{"formula": "tetragonal LaC2", "sg": "I4/mmm", "case": "+2.4% biaxial strain in the (001) plane, other dimensions held", "xc": "DFT-PBEsol", "ρ0λ within the basal plane [10⁻¹⁶ Ω m²]": 14.92, "(ρλ)_c [10⁻¹⁶ Ω m²]": 9.419, "strain energy per atom [meV atom⁻¹]": 12.66, "average in-plane stress (σxx + σyy)/2 (tensile > 0) [GPa]": 4.824}